First-principles data

| Compound | Symmetry | Functional | Result |
|---|---|---|---|
| VB3 | C2/m | r2SCAN | principal EFG component Vzz at the V site -3.71 ×10²¹ V/m²; V quadrupolar asymmetry parameter ηQ 0.29; size of the V NMR quadrupolar coupling CQ 4.66 MHz; highest NQR transition frequency for V 0.990 MHz |
| tetragonal Pt2FeSc | P4/mmm | r2SCAN | principal EFG component Vzz at the Sc site -1.00 ×10²¹ V/m²; Sc quadrupolar asymmetry parameter ηQ 0.00; size of the Sc NMR quadrupolar coupling CQ 5.34 MHz; highest NQR transition frequency for Sc 1.14 MHz; principal EFG component Vzz at the Fe site 12.1 ×10²¹ V/m²; Fe quadrupolar asymmetry parameter ηQ 0.00 |
| monoclinic Tl2Rb2Se3 | C2/m | r2SCAN+rVV10 | principal EFG component Vzz at the Rb site 6.00 ×10²¹ V/m²; Rb quadrupolar asymmetry parameter ηQ 0.40; size of the Rb NMR quadrupolar coupling CQ 19.4 MHz; highest NQR transition frequency for Rb 9.93 MHz; principal EFG component Vzz at the Tl site -18.0 ×10²¹ V/m²; Tl quadrupolar asymmetry parameter ηQ 0.06 |
| trigonal PuScCaO6 | P-31c | r2SCAN+U | principal EFG component Vzz at the Ca site 0.20 ×10²¹ V/m²; Ca quadrupolar asymmetry parameter ηQ 0.00; size of the Ca NMR quadrupolar coupling CQ 0.202 MHz; highest NQR transition frequency for Ca 0.043 MHz; principal EFG component Vzz at the Sc site 2.35 ×10²¹ V/m²; Sc quadrupolar asymmetry parameter ηQ 0.00 |
| orthorhombic Cr2PrB6 | Immm | r2SCAN | principal EFG component Vzz at the Cr site 3.52 ×10²¹ V/m²; Cr quadrupolar asymmetry parameter ηQ 0.47; size of the Cr NMR quadrupolar coupling CQ 12.8 MHz; highest NQR transition frequency for Cr 6.62 MHz |
| Sr8Mg3FeMo4O24 | C2/m | r2SCAN+U | principal EFG component Vzz at the Fe site 15.4 ×10²¹ V/m²; Fe quadrupolar asymmetry parameter ηQ 0.05 |
| RbAgScCl5 | C2/c | r2SCAN+rVV10 | principal EFG component Vzz at the Rb site -3.43 ×10²¹ V/m²; Rb quadrupolar asymmetry parameter ηQ 0.68; size of the Rb NMR quadrupolar coupling CQ 11.1 MHz; highest NQR transition frequency for Rb 5.95 MHz; principal EFG component Vzz at the Ag site 5.92 ×10²¹ V/m²; Ag quadrupolar asymmetry parameter ηQ 0.54 |
| monoclinic In2SrBa2 | C2/m | r2SCAN | principal EFG component Vzz at the Sr site -1.87 ×10²¹ V/m²; Sr quadrupolar asymmetry parameter ηQ 0.46; size of the Sr NMR quadrupolar coupling CQ 13.8 MHz; highest NQR transition frequency for Sr 2.26 MHz |
| monoclinic Cs2HgC2O6 | C2/m | r2SCAN | principal EFG component Vzz at the Cs site -6.28 ×10²¹ V/m²; Cs quadrupolar asymmetry parameter ηQ 0.17; size of the Cs NMR quadrupolar coupling CQ 0.520 MHz; highest NQR transition frequency for Cs 0.111 MHz; C quadrupolar asymmetry parameter ηQ 0.35 |
| cubic HfB4H16 | P-43m | r2SCAN+rVV10 | principal EFG component Vzz at the Hf site 0.00 ×10²¹ V/m²; principal EFG component Vzz at the B site -1.33 ×10²¹ V/m²; B quadrupolar asymmetry parameter ηQ 0.00; size of the B NMR quadrupolar coupling CQ 1.31 MHz; highest NQR transition frequency for B 0.653 MHz |
| tetragonal MoNbZr | I4mm | r2SCAN | principal EFG component Vzz at the Zr site -5.51 ×10²¹ V/m²; Zr quadrupolar asymmetry parameter ηQ 0.00; size of the Zr NMR quadrupolar coupling CQ 23.4 MHz; highest NQR transition frequency for Zr 7.03 MHz; principal EFG component Vzz at the Nb site 4.98 ×10²¹ V/m²; Nb quadrupolar asymmetry parameter ηQ 0.00 |
| LiPr2OsO6 | P21/c | r2SCAN | principal EFG component Vzz at the Li site -0.058 ×10²¹ V/m²; size of the Li NMR quadrupolar coupling CQ 0.056 MHz; highest NQR transition frequency for Li 0.029 MHz |